DFT results

Calculations on CuMgCr$_4$Se$_8$ in F$\bar{4}$3m, no. 216 with r2SCAN meta-GGA yield a C11 of 102 GPa, a C12 of 60.4 GPa and a C44 of 24.1 GPa.

Calculations on Zr$_5$NbRu$_4$ in P4/mmm, no. 123 with r2SCAN meta-GGA yield a C11 of 323 GPa, a C12 of 108 GPa, a C13 of 106 GPa, a C33 of 280 GPa, a C44 of 70.0 GPa and a C66 of 61.6 GPa.

With r2SCAN meta-GGA, we obtain for Ni2ZrSi in P63/mmc a C11 of 333 GPa, a C12 of 144 GPa, a C13 of 112 GPa, a C33 of 290 GPa and a C44 of 94.2 GPa.

With r2SCAN meta-GGA, we obtain for Au$_5$In$_2$Ga in P1, no. 1 a C44 of 5.4 GPa, a C55 of 22.5 GPa, a C66 of 14.5 GPa, a C14 of -1.7 GPa, a C15 of -10.1 GPa and a C16 of 3.4 GPa.

With r2SCAN+U, we obtain for K$_3$MnO$_4$ in I$\bar{4}$2m, no. 121 (remark: elastically unstable) a C11 of 82.0 GPa, a C12 of 12.7 GPa, a C13 of 24.4 GPa, a C33 of 50.6 GPa, a C44 of -6.2 GPa and a C66 of -14.0 GPa.

With r2SCAN meta-GGA, we obtain for Pt$_4$Cu$_5$Al in P$\bar{1}$, no. 2 a C44 of 84.8 GPa, a C55 of 69.1 GPa, a C66 of 56.0 GPa, a C14 of 17.3 GPa, a C15 of 21.2 GPa and a C16 of -26.8 GPa.

Calculations on Ni$_2$ZnP$_2$ in C2/m, no. 12 with r2SCAN meta-GGA yield a C11 of 214 GPa, a C12 of 96.2 GPa, a C13 of 114 GPa, a C22 of 281 GPa, a C23 of 98.0 GPa and a C33 of 244 GPa.

Calculations on ErCoSn in Pnma, no. 62 with r2SCAN meta-GGA yield a C44 of 57.7 GPa, a C55 of 56.5 GPa and a C66 of 56.2 GPa.

Calculations on CrV$_3$O$_9$ in C2/c, no. 15 with r2SCAN+U yield a C11 of 72.5 GPa, a C12 of 33.9 GPa, a C13 of 15.0 GPa, a C22 of 102 GPa, a C23 of 34.6 GPa and a C33 of 72.3 GPa.

With r2SCAN meta-GGA, we obtain for CaZnGa in Pnma, no. 62 a C44 of 57.3 GPa, a C55 of 36.4 GPa and a C66 of 33.4 GPa.

Calculations on Rb$_2$NaCo(CN)$_6$ in P2$_1$/c, no. 14 with r2SCAN meta-GGA yield a C46 of 0.5 GPa.

With r2SCAN meta-GGA, we obtain for Hf$_3$ZrN in Cm, no. 8 a C46 of 0.9 GPa.

Calculations on (H$_3$O)Ag(HSO$_4$)$_2$ in P2$_1$/c, no. 14 with r2SCAN+rVV10 yield a C11 of 40.1 GPa, a C12 of 22.4 GPa, a C13 of 18.4 GPa, a C22 of 68.8 GPa, a C23 of 33.0 GPa and a C33 of 60.5 GPa.

Calculations on CaFe(NO)(CN)5·4H2O in P-1 with r2SCAN+rVV10 yield a C11 of 30.6 GPa, a C12 of 21.3 GPa, a C13 of 10.0 GPa, a C22 of 52.3 GPa, a C23 of 8.7 GPa and a C33 of 28.0 GPa.

With r2SCAN+U, we obtain for mullite-type PrMn$_2$O$_5$ a C11 of 199 GPa, a C12 of 108 GPa, a C13 of 115 GPa, a C22 of 356 GPa, a C23 of 114 GPa and a C33 of 321 GPa.

With r2SCAN meta-GGA, we obtain for ScZrIr in Pnma, no. 62 a C44 of 37.6 GPa, a C55 of 27.5 GPa and a C66 of 38.6 GPa.

With r2SCAN meta-GGA, we obtain for Mg3Pt4Si2 in C2/m a C44 of 31.6 GPa, a C55 of 43.8 GPa, a C66 of 56.9 GPa, a C15 of -30.7 GPa, a C25 of -28.9 GPa and a C35 of -37.2 GPa.

Calculations on HfNbCAs in P-3m1 with r2SCAN meta-GGA yield a C11 of 337 GPa, a C12 of 103 GPa, a C13 of 139 GPa, a C33 of 364 GPa, a C44 of 173 GPa and a C14 of -1.9 GPa.

With r2SCAN meta-GGA, we obtain for Sr$_2$Ir$_2$Ga$_3$ in C2/m, no. 12 a C44 of 76.6 GPa, a C55 of 36.5 GPa, a C66 of 28.4 GPa, a C15 of -8.0 GPa, a C25 of 12.3 GPa and a C35 of 26.1 GPa.

With r2SCAN meta-GGA, we obtain for Cs$_2$K$_2$B$_{10}$O$_{17}$ in C2/c, no. 15 a C44 of 44.6 GPa, a C55 of 20.7 GPa, a C66 of 6.7 GPa, a C15 of -11.0 GPa, a C25 of 4.5 GPa and a C35 of -33.4 GPa.

With r2SCAN meta-GGA, we obtain for Ag$_4$CdGe$_2$S$_7$ in Cc, no. 9 a C11 of 75.9 GPa, a C12 of 39.9 GPa, a C13 of 48.4 GPa, a C22 of 64.6 GPa, a C23 of 43.3 GPa and a C33 of 79.2 GPa.

With r2SCAN meta-GGA, we obtain for IrPd3As8 in R-3 a C15 of 2.3 GPa.

Calculations on CaAs$_2$P in P$\bar{1}$, no. 2 with r2SCAN meta-GGA yield a C11 of 78.2 GPa, a C12 of 23.6 GPa, a C13 of 23.3 GPa, a C22 of 114 GPa, a C23 of 27.3 GPa and a C33 of 105 GPa.

Calculations on P$_4$S$_{10}$ in P$\bar{1}$, no. 2 with r2SCAN+rVV10 yield a C11 of 17.1 GPa, a C12 of 7.2 GPa, a C13 of 5.2 GPa, a C22 of 21.3 GPa, a C23 of 4.0 GPa and a C33 of 22.4 GPa.

Calculations on TaCrSi$_4$ in C2/m, no. 12 with r2SCAN meta-GGA yield a C11 of 444 GPa, a C12 of 120 GPa, a C13 of 71.0 GPa, a C22 of 267 GPa, a C23 of 172 GPa and a C33 of 348 GPa.

With r2SCAN meta-GGA, we obtain for DyIrGe in Pnma, no. 62 a C11 of 231 GPa, a C12 of 75.0 GPa, a C13 of 112 GPa, a C22 of 246 GPa, a C23 of 132 GPa and a C33 of 218 GPa.

With r2SCAN meta-GGA, we obtain for Pd$_8$Si$_2$Bi in C2/m, no. 12 a C11 of 168 GPa, a C12 of 132 GPa, a C13 of 116 GPa, a C22 of 198 GPa, a C23 of 143 GPa and a C33 of 208 GPa.

With r2SCAN+rVV10, we obtain for AlPSe in P2$_1$/m, no. 11 a C44 of 25.9 GPa, a C55 of 10.6 GPa, a C66 of 5.1 GPa, a C15 of 0.8 GPa, a C25 of -3.4 GPa and a C35 of -12.3 GPa.

Calculations on CaSc2Mg in P4mm with r2SCAN meta-GGA yield a C11 of 68.3 GPa, a C12 of 10.3 GPa, a C13 of 34.8 GPa, a C33 of 47.4 GPa, a C44 of 37.9 GPa and a C66 of 16.5 GPa.

With r2SCAN meta-GGA, we obtain for CaLaGa$_3$ in Cmcm, no. 63 a C44 of 47.4 GPa, a C55 of 48.1 GPa and a C66 of 37.9 GPa.

With r2SCAN+U, we obtain for Mn(SO$_4$)$_2$ in R3, no. 146 a C15 of -0.3 GPa.

Calculations on Cs2TlBiF6 in Fm-3m with r2SCAN meta-GGA yield a C11 of 67.8 GPa, a C12 of 15.2 GPa and a C44 of 4.4 GPa.